First-principles data

Q: What does r2SCAN give for Y<sub>4</sub>Sn<sub>2</sub>Sb (space group I-42d, No. 122)?
A: The K<sub>0</sub> is 65 GPa.

Q: What does r2SCAN give for Er<sub>6</sub>Zn<sub>23</sub> (space group Fm-3m, No. 225)?
A: The K<sub>0</sub> is 89 GPa.

Q: What does r²SCAN+U give for UGeO<sub>4</sub> (space group I4<sub>1</sub>/amd, No. 141)?
A: The K<sub>0</sub> is 182 GPa.

Task: estimate the r²SCAN+U result for Na<sub>4</sub>NiTeO<sub>6</sub> (space group P-1, No. 2).
Answer: K<sub>0</sub> 85 GPa

Q: What does r²SCAN+rVV10 give for brannerite-type CdV2O6 (space group C2/m)?
A: The K<sub>0</sub> is 107 GPa.

Task: estimate the r2SCAN result for Ca<sub>4</sub>PdGe<sub>3</sub> (space group Pmm2, No. 25).
Answer: K<sub>0</sub> 49 GPa

Task: estimate the PET-OMat-S (machine-learned potential) result for RuZn<sub>2</sub>Cu<sub>4</sub> (space group R3m, No. 160).
Answer: K<sub>0</sub> 134 GPa

Q: What does r²SCAN+rVV10 give for Ag4Hg3Sn2Se9 (space group P1)?
A: The K<sub>0</sub> is 35 GPa.